First-principles data

With DFT (r2SCAN), we obtain for Sm3AgSiS7 [P63] an elastic constant C11 of 122 GPa, an elastic constant C12 of 41.3 GPa, an elastic constant C13 of 52.9 GPa, an elastic constant C33 of 125 GPa and an elastic constant C44 of 36.9 GPa.
With r2SCAN+U, we obtain for Mg4NiO5 [C2/m] an elastic constant C44 of 137 GPa, an elastic constant C55 of 129 GPa, an elastic constant C66 of 118 GPa, an elastic constant C15 of 4.2 GPa, an elastic constant C25 of 10.9 GPa and an elastic constant C35 of -14.9 GPa.
Calculations on RhNi3Y2As4 [P-4m2] with DFT (r2SCAN) yield an elastic constant C11 of 187 GPa, an elastic constant C12 of 105 GPa, an elastic constant C13 of 113 GPa, an elastic constant C33 of 213 GPa, an elastic constant C44 of 55.1 GPa and an elastic constant C66 of 30.8 GPa.
With DFT (r2SCAN), we obtain for RuNbTa2 [P4/mmm] an elastic constant C11 of 351 GPa, an elastic constant C12 of 201 GPa, an elastic constant C13 of 144 GPa, an elastic constant C33 of 410 GPa, an elastic constant C44 of 80.6 GPa and an elastic constant C66 of 139 GPa.
Calculations on Al6Ru5Ni [Immm] with DFT (r2SCAN) yield an elastic constant C44 of 133 GPa, an elastic constant C55 of 104 GPa and an elastic constant C66 of 127 GPa.
With DFT (r2SCAN), we obtain for Au3Sc2La [P4/mmm] an elastic constant C11 of 121 GPa, an elastic constant C12 of 88.8 GPa, an elastic constant C13 of 77.0 GPa, an elastic constant C33 of 154 GPa, an elastic constant C44 of 33.0 GPa and an elastic constant C66 of 47.5 GPa.
Calculations on Cu2PtRh [C2/m] with DFT (r2SCAN) yield an elastic constant C44 of 118 GPa, an elastic constant C55 of 75.6 GPa, an elastic constant C66 of 57.0 GPa, an elastic constant C15 of 12.8 GPa, an elastic constant C25 of 18.3 GPa and an elastic constant C35 of -37.5 GPa.
With r2SCAN+rVV10, we obtain for ordered Hf0.5Ti0.5S3 [Pm] an elastic constant C46 of 0.9 GPa.
With r2SCAN+U, we obtain for V2Ca3Si3O12 [P-1] an elastic constant C24 of 2.6 GPa, an elastic constant C25 of -1.2 GPa, an elastic constant C26 of 3.9 GPa, an elastic constant C34 of -4.4 GPa, an elastic constant C35 of 3.5 GPa and an elastic constant C36 of -1.3 GPa.
With DFT (r2SCAN), we obtain for Ga3Sc2 [Fdd2] an elastic constant C11 of 167 GPa, an elastic constant C12 of 52.0 GPa, an elastic constant C13 of 44.2 GPa, an elastic constant C22 of 156 GPa, an elastic constant C23 of 60.5 GPa and an elastic constant C33 of 163 GPa.
With r2SCAN+rVV10, we obtain for ZrAg3Y3Se8 [R-3m] an elastic constant C11 of 110 GPa, an elastic constant C12 of 39.3 GPa, an elastic constant C13 of 40.6 GPa, an elastic constant C33 of 69.1 GPa, an elastic constant C44 of 9.4 GPa and an elastic constant C14 of -3.3 GPa.
Calculations on Ca2Ru2O7 [Ima2] with DFT (r2SCAN) yield an elastic constant C44 of 78.1 GPa, an elastic constant C55 of 102 GPa and an elastic constant C66 of 95.1 GPa.
With DFT (r2SCAN), we obtain for BaZr4As6O24 [R-3] an elastic constant C15 of -2.5 GPa.
With DFT (r2SCAN), we obtain for AlAu6CuSr2 [C2/m] an elastic constant C11 of 108 GPa, an elastic constant C12 of 57.0 GPa, an elastic constant C13 of 60.1 GPa, an elastic constant C22 of 92.0 GPa, an elastic constant C23 of 67.5 GPa and an elastic constant C33 of 96.1 GPa.
Calculations on CoNb4P [P4/mcc] with DFT (r2SCAN) yield an elastic constant C11 of 347 GPa, an elastic constant C12 of 128 GPa, an elastic constant C13 of 134 GPa, an elastic constant C33 of 356 GPa, an elastic constant C44 of 107 GPa and an elastic constant C66 of 114 GPa.
Calculations on La2Ag2In [Cmmm] with DFT (r2SCAN) yield an elastic constant C11 of 95.5 GPa, an elastic constant C12 of 49.8 GPa, an elastic constant C13 of 49.0 GPa, an elastic constant C22 of 89.4 GPa, an elastic constant C23 of 39.9 GPa and an elastic constant C33 of 52.5 GPa.